* Sr6As3ICl2 (space group C2/m): r²SCAN Cl–neighbour distance averaged over the 6 closest atoms 3.347 Å, I–neighbour distance averaged over the 6 closest atoms 3.426 Å